Calculated properties

Task: estimate the r2SCAN+U result for monoclinic SrMnTi(PO4)3 (space group Cc).
Answer: oxygen 2p occupation number per atom 5.0 and band center ε_2p − E_VBM of occupied O states -3.85 eV

Q: What does HSE06+SOC give for the junction between In0.9375Ga0.0625As0.8125Sb0.1875 and In0.1875Al0.8125As0.0625Sb0.9375, coherently strained to (001)-oriented GaSb?
A: The barrier height for electrons going from In0.9375Ga0.0625As0.8125Sb0.1875 to In0.1875Al0.8125As0.0625Sb0.9375 is 1.34 eV, the barrier height for holes going from In0.9375Ga0.0625As0.8125Sb0.1875 to In0.1875Al0.8125As0.0625Sb0.9375 is -0.109 eV, the calculated bandgap of In0.9375Ga0.0625As0.8125Sb0.1875 is 0.147 eV and the calculated bandgap of In0.1875Al0.8125As0.0625Sb0.9375 is 1.38 eV.

Q: What does r2SCAN+SOC give for VSn2PtS8 (space group P-3m1) (on the lattice of VSn2PtSe8)?
A: The net magnetization is 0.08 μB/atom.

Q: What does HSE06+SOC give for the junction between In0.5Ga0.5As0.8125P0.1875 and In0.75Al0.25As0.3125P0.6875, coherently strained to (001)-oriented InP?
A: The barrier height for electrons going from In0.5Ga0.5As0.8125P0.1875 to In0.75Al0.25As0.3125P0.6875 is 0.376 eV, the barrier height for holes going from In0.5Ga0.5As0.8125P0.1875 to In0.75Al0.25As0.3125P0.6875 is 0.341 eV, the calculated bandgap of In0.5Ga0.5As0.8125P0.1875 is 0.789 eV and the calculated bandgap of In0.75Al0.25As0.3125P0.6875 is 1.51 eV.

Q: What does r2SCAN give for cubic Cu3Ga7 (space group Im-3m)?
A: The average Bader volume of Cu is 14.1 Å^3 and the average Bader volume of Ga is 16.6 Å^3.

Task: estimate the r2SCAN+U result for rhombohedral Mg2CoWO6 (space group R3).
Answer: calculated band gap 2.81 eV

Task: estimate the rev-vdW-DF2+SOC result for cubic Mn2FeGe (space group F-43m) (remark: doubtful).
Answer: calculated band gap 0.00 eV

Q: What does r2SCAN+rVV10 give for trigonal K2Pt(OH)6 (space group P-3)?
A: The electron affinity (EA) of a single layer is 1.41 eV, the monolayer thickness excluding van der Waals radii is 3.76 angstrom, the relaxation strain of the exfoliated layer is -0.6 %, the repeat distance per layer in the bulk is 4.53 angstrom and the shortest distance between atoms in adjacent layers is 1.86 angstrom.

Q: What does r2SCAN+rVV10 give for trigonal KGaZrBr6 (space group P-31c)?
A: The average Bader volume of K is 22.1 Å^3, the average Bader volume of Ga is 22.9 Å^3, the average Bader volume of Zr is 12.8 Å^3 and the average Bader volume of Br is 40.9 Å^3.

Q: What does r2SCAN give for hexagonal Pt3Sn (space group P63/mmc)?
A: The interband contribution to ε_2 at 3 eV is 14 and the interband contribution to ε_2 at 5 eV is 7.4.

Q: What does PET-OMat-S (machine-learned potential) give for tetragonal NiAg4 (space group I4/mmm) (remark: without LO-TO splitting)?
A: The maximum zone-center phonon frequency (no LO-TO splitting) is 202 cm-1.

Task: estimate the HSE06 result for the complex formed by an Al-for-Y substitution and interstitial O (Al(Y)–O(i)) in cubic Y2O3.
Answer: E_bind for Al(Y) (q = +1) + O(i) (q = +1) → (Al(Y)–O(i)) (q = +2) (energy released on pairing) 1.20 eV, E_bind for Al(Y) (q = 0) + O(i) (q = 0) → (Al(Y)–O(i)) (q = 0) (energy released on pairing) 0.81 eV and E_bind for Al(Y) (q = 0) + O(i) (q = -2) → (Al(Y)–O(i)) (q = -2) (energy released on pairing) 0.20 eV

Q: What does HSE06+SOC give for the junction between CdSSe (Se fraction 0.4375) and CdSe, coherently strained to (001)-oriented GaSb?
A: The barrier height for electrons going from CdS0.5625Se0.4375 to CdSe is -0.063 eV, the barrier height for holes going from CdS0.5625Se0.4375 to CdSe is -0.183 eV, the calculated bandgap of CdS0.5625Se0.4375 is 1.634 eV and the calculated bandgap of CdSe is 1.388 eV.

Q: What does r2SCAN give for cubic RuPtCuSi (space group F-43m)?
A: The C_abs/V of a small sphere in water (400–700 nm) is 17 μm²/μm³ and the C_abs/V of a small sphere in water (700–1350 nm) is 5.9 μm²/μm³.

Q: What does r2SCAN with HSE06 band edges give for largely disordered AlZr on amorphous Al2O3 with 7 O/nm² between them (remark: a learned potential made the glass; doubtful)?
A: The p-type Schottky barrier is 4.739 eV.

Q: What does r2SCAN give for Ba3Ca12Mg (space group P4/mmm)?
A: The colour parameter L* is 85, the a* is 1, the yellowness (b*) is 10 and the CIE 1976 a,b chroma is 10.

Q: What does rVV10 give for a sheet of SiSSe (space group P21/c) (2 layers)?
A: The energy of cleavage is 0.29 J m-2.

Q: What does r2SCAN+rVV10 shifted to the HSE06 gap give for monoclinic C9H10O4 (space group P21)?
A: The optical absorption edge at 1 μm⁻¹ (direct transitions only) is 4.76 eV, the calculated offset of the absorption onset above the band gap is 0.00 eV, the optical absorption edge at 10 μm⁻¹ (direct transitions only) is 4.78 eV, the optical absorption coefficient for vertical transitions at a wavelength of 589 nm is 0.00 per μm and the ideal solar cell efficiency for a 0.5 μm thick absorber with direct absorption only is 0.0 %.

Task: estimate the SCAN+rVV10 result for orthorhombic ordered Mg0.25Cd0.75Te (space group Amm2).
Answer: ΔH_f -0.57 eV atom⁻¹

Task: estimate the r2SCAN+rVV10 result for rhombohedral SnTe (space group R-3m) (+1.5% (0001) biaxial strain).
Answer: strain energy 3.559 meV atom⁻¹ and mean biaxial stress (tension positive) 1.121 GPa

Q: What does PET-OMat-S (machine-learned potential) give for monoclinic Sr2AgAl (space group P21/m) (remark: doubtful: it relaxed to a cell whose proportions differ from the given one's by over 8%)?
A: The mean atomic volume is 33.3 A^3/atom.

Q: What does r2SCAN give for triclinic Y2CuGe4O12 (space group P-1) (evaluated at temperature T = 600 K)?
A: The phonon frequency below which 50% of the heat is carried for a grain size of 100 nm is 67 cm-1 and the phonon frequency below which 90% of the heat is carried for a grain size of 100 nm is 271 cm-1.

Task: estimate the r2SCAN result for a (210)-oriented surface of NaCl-type MnN (MnN-terminated, with MnN beneath).
Answer: vacuum work function 3.91 eV

Task: estimate the HSE06 result for monoclinic NaNb2PS10 (space group C2/c).
Answer: calculated band gap 2.53 eV

Task: estimate the r2SCAN result for tetragonal CaIrSn5 (space group P4/mmm).
Answer: unscreened Drude plasma frequency ħω_p 4.31 eV, energy of the lowest plasmon mode 14.27 eV, Q_LSP (−ε′/ε″) at 633 nm 0.10, absorptance averaged over the solar spectrum in the opaque limit 37 %, VLT (10 nm film) 16 % and hyperbolic spectral bandwidth Δ(ħω) 0.00 eV

Q: What does r2SCAN give for orthorhombic KLi2BO3 (space group Pnma)?
A: The Fröhlich polaron constant α of conduction electrons is 4.67, the polaron binding energy for electrons is 203 meV, the electron polaron mass is 1.9 m₀, the hole polaron coupling constant (Froehlich alpha) is 21.2 and the mean longitudinal optical phonon energy is 41 meV.

Task: estimate the r2SCAN result for tetragonal Ti5Zn4Ga (space group P4/mmm) (remark: metallic, and in good metals electrons carry most of the heat).
Answer: Pugh's ratio B/G 1.68, longitudinal sound velocity 5.86 km/s, v_t 3.37 km/s, v_m 3.75 km/s, Debye temperature 448 K and minimal lattice thermal conductivity (k_min) 1.1 W/(m·K)

Task: estimate the r2SCAN+U result for BaFeF6 (space group R-3m).
Answer: barium 5p occupation number per atom 6.0, E_F-referenced center of mass of the occupied Ba 5p partial DOS -9.50 eV, iron 3d occupation number per atom 5.4, E_F-referenced center of mass of the occupied Fe 3d partial DOS -6.00 eV, fluorine 2p occupation number per atom 5.6 and E_F-referenced center of mass of the occupied F 2p partial DOS -2.77 eV

Task: estimate the PET-MAD-S 1.6 (machine-learned potential) result for a (110)-oriented surface of orthorhombic TaNbSi (space group Fmmm) (4.4 Å thick layer).
Answer: surface energy γ 2.52 J m-2

Q: What does r2SCAN give for RbScO2 (space group R-3m) (at 300 K)?
A: The cubic anharmonicity of the forces at classical thermal amplitudes as a percentage of the harmonic term is 16, the percentage of the inverse lifetime of heat-carrying phonons due to four-phonon collisions is 10 and the percentage of κ_lat carried by phonon coherences is 2.

Q: What does r2SCAN give for tetragonal BaMg2Ag2 (space group I4/mmm)?
A: The 5d-projected local density of states at the Fermi level per eV per barium atom is 0.73 and the 4d-projected local density of states at the Fermi level per eV per silver atom is 0.023.

Task: estimate the r2SCAN result for tetragonal ZrNi5Al2 (space group I4/mmm).
Answer: zirconium 4d occupation number per atom 3.2, E_F-referenced center of mass of the occupied Zr 4d partial DOS -3.20 eV, nickel 3d occupation number per atom 8.9, E_F-referenced center of mass of the occupied Ni 3d partial DOS -2.33 eV, aluminum 3p occupation number per atom 2.5 and E_F-referenced center of mass of the occupied Al 3p partial DOS -4.57 eV